Simulation summary

| Crystal | Symmetry | Case | Functional | Remark | Result |
|---|---|---|---|---|---|
| Sc3Ru3AlGe2 | #189 | - | DFT (r2SCAN) | - | average partial charge on scandium by Bader partitioning 1.58 e; average partial charge on ruthenium by Bader partitioning -1.46 e; average partial charge on aluminum by Bader partitioning 1.69 e; average partial charge on germanium by Bader partitioning -1.02 e |
| Ti5MoCo4 | #123 | - | SevenNet-0 (machine-learned potential) | - | heat of formation -0.44 eV per atom |
| C14H11FN2OS | #2 | - | hybrid DFT (HSE06) | - | theoretical electronic band gap 3.31 eV |
| SrZn2N2 | #12 | - | r²SCAN shifted to the HSE06 gap | - | theoretical absorption onset energy minus bandgap 0.06 eV; photon energy at which the direct absorption coefficient reaches 10 μm⁻¹ 3.02 eV; direct contribution to the absorption coefficient at 589 nm 5.0 per μm; ideal solar cell efficiency for a 0.5 μm thick absorber with direct absorption only 27.7 % |
| amorphous silicon boron oxynitride (Si0.66B0.34O0.579N0.834) | - | - | r²SCAN+rVV10 | a learned potential made the glass | c_v (harmonic, 100 K) 0.200 J/(g K); c_v (harmonic, 150 K) 0.355 J/(g K); c_v (harmonic, 200 K) 0.499 J/(g K); c_v (harmonic, 250 K) 0.628 J/(g K); c_v (harmonic, 300 K) 0.740 J/(g K); c_v (harmonic, 400 K) 0.915 J/(g K) |
| V4O3F9 | #1 | - | r²SCAN+U | - | hull distance 18 meV/atom; density 3.50 g/cm3 |
| Zr5Sn2C3 | #166 | - | DFT (r2SCAN) | - | elastic tensor component C11 286 GPa; elastic tensor component C12 81.6 GPa; elastic tensor component C13 83.2 GPa; elastic tensor component C33 277 GPa; elastic tensor component C44 102 GPa; elastic tensor component C14 -1.2 GPa |
| ZrAgZn | #187 | - | DFT (r2SCAN) | - | unscreened Drude plasma energy 4.56 eV; smallest principal value of unscreened ħω_p 2.74 eV; lowest bulk plasmon energy 13.26 eV; plasmonic quality factor −ε_1/ε_2 at 633 nm 0.49; solar energy absorption of an opaque layer 37 %; visible light transmission (VLT) through a 10 nm film 19 % |
| Y5AgSe8 | #216 | - | r²SCAN+rVV10 | - | average partial charge on silver by Bader partitioning 0.39 e; average partial charge on yttrium by Bader partitioning 1.97 e; average partial charge on selenium by Bader partitioning -1.28 e |
| La3HgO | #221 | - | DFT-PBEsol | - | volume 24.8 Å3/atom |
| BaZn(CO3)F2 | #176 | potassium atom occupying a barium lattice site (K(Ba)) | DD-RSH-CAM | further charges may be stable | (0/-1) thermodynamic transition level above the valence band edge 2.11 eV; (0/-1) thermodynamic transition level below the conduction band edge 7.77 eV |
| ordered Ba0.5Sr0.5ZrO3 | #65 | - | DFT (r2SCAN) | - | heat of formation -3.57 eV per atom |